Calculated properties

Ni-Au-Cd compound Ni₂AuCd (P4/mmm), uniaxial strain ε = -1% along [100]
functional: r²SCAN
cell length c: 3.480 Å
crystal density: 12.48 g/cm^3
⟨dNN⟩: 2.660 Å
minimum distance from Ni to its nearest neighbors: 2.660 Å
d_max from Ni to its first coordination shell: 2.857 Å
avg. transverse strain εT: 0.455 %